Compound; Symmetry; Theory; Remark; Excess of the least direct gap over the band gap by DD-r2SCANH [eV]
NaPbSnSbO6; #146; DD-r2SCANH with spin-orbit coupling; -; 1.04
Ba3Sm4O9; #146; DD-r2SCANH; 4f levels left out; 0.03
SrCu2O2; #141; DD-r2SCANH with spin-orbit coupling; -; 0.00
Ag2ZnSiTe4; I-4; DD-r2SCANH with spin-orbit coupling; -; 0.00